Within DFT (r2SCAN), the 193Ir nuclear gamma resonance (NGR) spectrum of IrSiTb in Pnma is found to have an isomeric shift of iridium referred to Ir metal of 0.40 mm/s.
Within r2SCAN+rVV10, F2H4N2Sn in C2/m (evaluated at temperature T = 300 K) is found to have a kL (no isotope scattering) of 6.8 W/m·K and an isochoric heat capacity per unit volume of 2.37 MJ/(m³ K).
HgSSn in Pmn21 was studied in DFT (r2SCAN), where its lowest zone-center optical phonon frequency (negative if imaginary) equals 14.35 1/cm, its direction-averaged optical dielectric constant equals 10.17 and its mean long-wavelength refractive index equals 3.189.
Within DFT (r2SCAN), Ba2Pt5Au5 in Pmmm (remark: metallic, and in good metals electrons carry most of the heat) is found to have a bulk modulus divided by modulus of rigidity of 2.56, a speed of sound (longitudinal) of 3.63 km s⁻¹, a transverse sound velocity of 1.84 km s⁻¹, a Debye velocity of 2.06 km s⁻¹, a θD of 224 K and a minimum phonon thermal conductivity of 0.54 W/m·K.